First-principles data

According to r2SCAN+D3(BJ), CH3N3O2S (P-1) has a unit cell volume (Z = 2) of 222.1 Å³ and a volume per atom of 11.11 Å³.
At the PBEsol level, KSnP (P63mc) shows a unit cell volume of 173.0 Å³ and a number of formula units Z of 2.
According to PET-OMat-S (machine-learned potential), GdRuPd (Imma) has a unit cell volume of 222.6 Å³ and a number of atoms in the cell of 12.
According to LDA, C2H3P (Cmc21) has a unit cell volume of 272.5 Å³ and a number of atoms in the cell of 24.
At the PET-OMAD-S+D3(BJ) (machine-learned potential) level, orthorhombic SiS2 shows a unit cell volume (12 atoms) of 266.1 Å³.
According to r2SCAN+D3(BJ), MgBe2Hg9S6Te6 (Cm) has a unit cell volume (48 atoms) of 1327 Å³.
According to PET-OMat-S (machine-learned potential), ScGaZnO4 (R3m) has a unit cell volume (hexagonal axes, 21 atoms) of 245.8 Å³.
At the PET-OMat-S (machine-learned potential) level, TiAgAl2 (Fm-3m) shows a unit cell volume of 262.2 Å³ and a number of atoms in the cell of 16.
According to r2SCAN, MgTi4Se8 (C2/m) has a unit cell volume of 578.5 Å³ and a number of atoms in the cell of 26.
At the MACE-MPA-0 (machine-learned potential) level, NbCo3Al2 (P4/mmm) shows a unit cell volume of 75.53 Å³ and a number of atoms in the cell of 6.
According to r2SCAN, ZrTaNb (P3m1) has a unit cell volume of 58.47 Å³, a number of formula units Z of 1 and a volume per atom of 19.49 Å³.
According to r2SCAN+U, BaMoO3 (P4/mmm) has a unit cell volume of 136.1 Å³ and a number of atoms in the cell of 10.